First-principles data

Li3NbS4 [I41/amd, No. 141] by r2SCAN+rVV10 -> unit cell volume (128 atoms) 2161 Å³
Al3GaAs3Sb [Pm, No. 6] by r2SCAN -> unit cell volume (8 atoms) 194.9 Å³, volume per atom 24.36 Å³
MgGa2Se4 [Pnnm] by r2SCAN+rVV10 -> unit cell volume 350.7 Å³, number of formula units Z 2
FeMoCl6 [R3, No. 146] by r2SCAN+U+rVV10 -> unit cell volume (hexagonal axes) 569.8 Å³, number of atoms in the cell 24
Hf3ZrRh2 [P4/mmm, No. 123] by r2SCAN -> unit cell volume 113.5 Å³, number of formula units Z 1, volume per atom 18.91 Å³
W18O49 [P2/m, No. 10] by HSE06 -> unit cell volume (Z = 1) 875.0 Å³
BaCaO2 [P63/mmc, No. 194] by N12 -> unit cell volume (8 atoms) 132.2 Å³, volume per atom 16.52 Å³
CH3Br [Cmc21, No. 36] by r2SCAN+D4 -> unit cell volume (Z = 4) 263.4 Å³
Ti2NbGeSi5 [C2, No. 5] by PET-MAD-S 1.6 (machine-learned potential) -> unit cell volume 259.0 Å³, number of formula units Z 2
MgH2OCl2 [Pnma, No. 62] by PBEsol -> unit cell volume 359.1 Å³, number of atoms in the cell 24
Rb2PbGeBr6 [P21/c, No. 14] by r2SCAN+rVV10 -> unit cell volume 690.0 Å³, number of atoms in the cell 20, volume per atom 34.50 Å³
BaCu4As2 [R-3m] by PBEsol -> unit cell volume (hexagonal axes) 365.0 Å³, number of formula units Z 3
V2W4O17 [C2/m] by r2SCAN -> unit cell volume (92 atoms) 1274 Å³
Tl2Ag2GeS4 [C222, No. 21] by r2SCAN -> unit cell volume (18 atoms) 494.6 Å³
LuSi3O [P-3m1, No. 164] by r2SCAN+rVV10 -> unit cell volume 176.4 Å³, number of atoms in the cell 10, volume per atom 17.64 Å³
C30H16N4 [P-1, No. 2] by r2SCAN+rVV10 -> unit cell volume (Z = 1) 492.0 Å³, volume per atom 9.840 Å³
LiIn5Se4S4 [F-43m] by r2SCAN+rVV10 -> unit cell volume 1326 Å³, number of formula units Z 4
Fe3CoP4 [Pm, No. 6] by r2SCAN -> unit cell volume (Z = 1) 90.24 Å³
PaSc [R-3m, No. 166] by r2SCAN+rVV10 -> unit cell volume (hexagonal axes, 6 atoms) 143.9 Å³
ZnGeO3 [C2/c, No. 15] by PBEsol -> unit cell volume (40 atoms) 446.3 Å³
LiScBe2Si2 [P-3m1] by r2SCAN -> unit cell volume 80.70 Å³, number of formula units Z 1, volume per atom 13.45 Å³
YVSe4 [I41/a, No. 88] by LDA -> unit cell volume (Z = 4) 563.6 Å³
Ba3Al2Sn2 [Immm, No. 71] by r2SCAN -> unit cell volume (14 atoms) 505.4 Å³
In6AlP4As3 [R3m, No. 160] by PBEsol -> unit cell volume (hexagonal axes) 1084 Å³, number of atoms in the cell 42